## BaGdZn3GaO7 (P63mc)
r²SCAN results
electron DOS mass m_de: 0.21 m_e
300 K effective density of conduction-band states N_C: 2.5e+18 cm⁻³
ΔE to next CB (same spin): 1.73 eV
spin splitting between the conduction band edges: 0.06 eV
hole effective mass m_h*: 2.6 m_e
m*_DOS,h: 3.1 m_e

## C13H12F3NO2 (P21)
r2SCAN+rVV10 results
electron DOS mass m_de: 6.7 m_e
300 K effective density of conduction-band states N_C: 4.4e+20 cm⁻³
energy separation to the next conduction band: 0.00 eV
hole effective mass m_h*: 29 m_e
m*_DOS,h: 11 m_e
valence-band effective DOS at room temperature: 8.7e+20 cm⁻³

## MgPtO3 (Cmcm)
r²SCAN results
electron DOS mass m_de: 4.3 m_e
300 K effective density of conduction-band states N_C: 2.3e+20 cm⁻³
energy separation to the next conduction band: 0.00 eV
hole effective mass m_h*: 2.6 m_e
m*_DOS,h: 5.3 m_e
valence-band effective DOS at room temperature: 3.1e+20 cm⁻³

## BaReO4 (I41/a)
r²SCAN results
electron DOS mass m_de: 5.3 m_e
300 K effective density of conduction-band states N_C: 3.1e+20 cm⁻³
ΔE to next CB (same spin): 0.02 eV
hole effective mass m_h*: 16 m_e
m*_DOS,h: 13 m_e
valence-band effective DOS at room temperature: 1.2e+21 cm⁻³

## InAlWO6 (P-31c)
r²SCAN results
electron DOS mass m_de: 1.8 m_e
300 K effective density of conduction-band states N_C: 5.9e+19 cm⁻³
energy separation to the next conduction band: 0.50 eV
hole effective mass m_h*: 2.5 m_e
m*_DOS,h: 8.6 m_e
valence-band effective DOS at room temperature: 6.3e+20 cm⁻³

## KAgCr2O7 (Pnma)
r²SCAN results
electron DOS mass m_de: 10 m_e
300 K effective density of conduction-band states N_C: 8.4e+20 cm⁻³
energy separation to the next conduction band: 0.00 eV
hole effective mass m_h*: 1.5 m_e
m*_DOS,h: 7.5 m_e
valence-band effective DOS at room temperature: 5.2e+20 cm⁻³

## TiOF2 (P4/mmm)
r²SCAN results
electron DOS mass m_de: 3.4 m_e
300 K effective density of conduction-band states N_C: 1.6e+20 cm⁻³
energy separation to the next conduction band: 0.12 eV
hole effective mass m_h*: 1.0 m_e
m*_DOS,h: 6.3 m_e
valence-band effective DOS at room temperature: 3.9e+20 cm⁻³

## Cs5InCl6 (C2/m)
r2SCAN+rVV10 results
electron DOS mass m_de: 1.9 m_e
300 K effective density of conduction-band states N_C: 6.8e+19 cm⁻³
energy separation to the next conduction band: 0.13 eV
hole effective mass m_h*: 9.0 m_e
m*_DOS,h: 12 m_e
valence-band effective DOS at room temperature: 9.9e+20 cm⁻³

## GdY3(PO4)4 (Cm)
r²SCAN results
electron DOS mass m_de: 44 m_e
300 K effective density of conduction-band states N_C: 7.3e+21 cm⁻³
ΔE to next CB (same spin): 0.00 eV
spin splitting between the conduction band edges: 1.30 eV
hole effective mass m_h*: 3.3 m_e
m*_DOS,h: 4.1 m_e

## Ba2PrPaO6 (P21/c)
r²SCAN results
electron DOS mass m_de: 14 m_e
300 K effective density of conduction-band states N_C: 1.3e+21 cm⁻³
energy separation to the next conduction band: 0.00 eV
hole effective mass m_h*: 1.9 m_e
m*_DOS,h: 4.7 m_e
valence-band effective DOS at room temperature: 2.5e+20 cm⁻³

## BaCa2ZnO4 (Cmcm)
r²SCAN results
electron DOS mass m_de: 0.81 m_e
300 K effective density of conduction-band states N_C: 1.8e+19 cm⁻³
energy separation to the next conduction band: 0.20 eV
hole effective mass m_h*: 3.1 m_e
m*_DOS,h: 4.8 m_e
valence-band effective DOS at room temperature: 2.7e+20 cm⁻³

## Eu(BH4)2 (Pbcn)
r²SCAN results
electron DOS mass m_de: 1.2 m_e
300 K effective density of conduction-band states N_C: 3.5e+19 cm⁻³
ΔE to next CB (same spin): 0.00 eV
spin splitting between the conduction band edges: 0.57 eV
hole effective mass m_h*: 35 m_e
m*_DOS,h: 11 m_e

## CoSnF6·6H2O (P-1)
r2SCAN+U+rVV10 results
electron DOS mass m_de: 0.57 m_e
300 K effective density of conduction-band states N_C: 1.1e+19 cm⁻³
ΔE to next CB (same spin): 0.63 eV
spin splitting between the conduction band edges: 0.02 eV
m*_DOS,h: 13 m_e
valence-band effective DOS at room temperature: 1.2e+21 cm⁻³

## CsNa2Cl3 (Immm)
r2SCAN+rVV10 results
electron DOS mass m_de: 0.44 m_e
300 K effective density of conduction-band states N_C: 7.4e+18 cm⁻³
energy separation to the next conduction band: 1.35 eV
hole effective mass m_h*: 2.4 m_e
m*_DOS,h: 2.3 m_e
valence-band effective DOS at room temperature: 8.6e+19 cm⁻³

## MnPS3 (R-3)
r2SCAN+rVV10 results
electron DOS mass m_de: 4.8 m_e
300 K effective density of conduction-band states N_C: 2.7e+20 cm⁻³
ΔE to next CB (same spin): 0.46 eV
hole effective mass m_h*: 3.9 m_e
m*_DOS,h: 11 m_e
valence-band effective DOS at room temperature: 9.7e+20 cm⁻³

## RbLiCrO4 (P31c)
r²SCAN results
electron DOS mass m_de: 19 m_e
300 K effective density of conduction-band states N_C: 2e+21 cm⁻³
energy separation to the next conduction band: 0.00 eV
hole effective mass m_h*: 4.3 m_e
m*_DOS,h: 7.6 m_e
valence-band effective DOS at room temperature: 5.2e+20 cm⁻³